Computed values

r2SCAN+U gives triclinic V3Fe3O10 (space group P-1) an atomic volume of 10.3 Å3/atom.
r2SCAN meta-GGA predicts that MgPtGa (space group Pnma) has an E_form of -0.78 eV atom⁻¹.